{"formula": "MgCo6Ge6", "sg": "P6/mmm", "xc": "r²SCAN", "dissimilarity of the filled cobalt d states to those of palladium [eV]": 0.58}